First-principles data

At the vdW-DF-cx level, cubic CsSnBr$_{3}$ shows a unit cell volume of 199.2 Å³ and a number of formula units Z of 1.

At the DFT (r2SCAN) level, Zr2PtAl2 (P4/mbm) shows a unit cell volume (Z = 2) of 182.6 Å³.